Within r²SCAN+rVV10, ScAsO4 (space group I41/amd) (on the lattice of YAsO4) is found to have a calculated band gap of 3.71 eV.